intermetallic Ba₂AuCu (Fm3̄m) / SCAN / unit cell volume (Z = 4): 497.5 Å³ / volume per atom: 31.09 Å³
Zr3PtPdNiAl3 (P-62c) / DFT (r2SCAN) / volume of the conventional unit cell: 307.5 Å³ / number of formula units Z: 2
ZnSnO₃ (zinc tin trioxide) (I4/mcm) / SevenNet-0 (machine-learned potential) / unit-cell volume (Z = 4): 244.8 Å³ / volume per atom: 12.24 Å³
intermetallic ZrOsGa (P6̄2m) / DFT-PBEsol / unit cell volume: 145.5 Å³ / number of atoms in the cell: 9
NbPtSe2Te2 (P-3m1) / rev-vdW-DF2 / unit cell volume (Z = 1): 142.7 Å³ / volume per atom: 23.78 Å³
Ba2CoTaO6 (P4/mmm) / DFT (LDA) / unit cell volume: 125.2 Å³ / number of atoms in the cell: 10
BaGeLi₂Se₄ (I4̄2m) / r2SCAN+rVV10 / volume of the conventional unit cell (16 atoms): 406.2 Å³
Cd2GeSiP4 (I-4) / MACE-MPA-0+D3(BJ) (machine-learned potential) / unit cell volume: 347.9 Å³ / number of formula units Z: 2